PBEsol+DMFT run on VTi4N4 (I4/m) finished: electronic specific heat coefficient = 18.612 mJ/(mol K²)